At the r²SCAN level, EuPdCd in Pnma, #62 shows a cell volume of 280.1 Å³ and a number of formula units Z of 4.

According to PET-MAD-S 1.6 (machine-learned potential), In2AlAs2Sb in Imm2, #44 has a cell volume (12 atoms) of 343.4 Å³.

According to r²SCAN, La2PdGe2 in I41md, #109 has a conventional cell volume of 990.8 Å³ and a number of formula units Z of 8.

At the r²SCAN level, La5Y in P63/mmc shows a conventional cell volume (Z = 2) of 435.0 Å³ and a volume per atom of 36.25 Å³.

According to CHGNet 0.3.0 (machine-learned potential), Ba5Hf4O13 in I4/mmm, #139 has a volume of the conventional unit cell (44 atoms) of 687.5 Å³.

At the GGA-PBE level, Al2InGaO6 in R3, #146 shows a unit cell volume (hexagonal axes) of 301.3 Å³ and a number of formula units Z of 3.

According to GGA-PBEsol, Cd5Zn3SSe7 in R3m, #160 has a conventional cell volume (hexagonal axes) of 1227 Å³ and a number of atoms in the cell of 48.

At the SevenNet-l3i5 (machine-learned potential) level, Na2TaNbO6 in R-3, #148 shows a unit cell volume (hexagonal axes, 30 atoms) of 369.3 Å³ and a volume per atom of 12.31 Å³.